First-principles data

Calculations on ZrTiSe4 in P2/m with r2SCAN+D4 yield an enthalpy of formation of -1.42 eV/atom.

Calculations on Al3NP2 in Imm2 with PET-OMat-S (machine-learned potential) yield a lowest q = 0 optical phonon frequency ν_opt (minus sign if imaginary) of 147.5 cm^-1, an average κ_L at 300 K of 39.35 W/(m K) and an orientation-averaged phonon thermal conductivity at 300 K for isotopically pure material of 39.35 W/(m K).

Calculations on CeMgNi4 in F-43m with r2SCAN+rVV10 yield a theoretical density of 7.95 g/cm^3, an E_hull (compound itself excluded from the hull) of -49 meV atom⁻¹, an E_coh of 4.62 eV/atom and a DOS at E_F of 0.27 per eV per atom.

Calculations on InSnF3 in P212121 with r2SCAN meta-GGA yield an average volume per atom of 20.1 Å3/atom.